DFT results

CdHf2O5 [Cc] by a learned potential, on a structure that the potential relaxed and DFT didn't → volume by a learned potential, on a structure that it relaxed and DFT didn't 13.00 Å³ per atom, formation energy by a learned potential, on a structure that it relaxed and DFT didn't -3.197 eV per atom, energy above rivals by a learned potential, on a structure that it relaxed and DFT didn't 61 meV per atom
Nb2B3S [P-3m1] by a learned potential, on a structure that the potential relaxed and DFT didn't → volume by a learned potential, on a structure that it relaxed and DFT didn't 11.42 Å³ per atom, formation energy by a learned potential, on a structure that it relaxed and DFT didn't -0.899 eV per atom, energy above rivals by a learned potential, on a structure that it relaxed and DFT didn't 10 meV per atom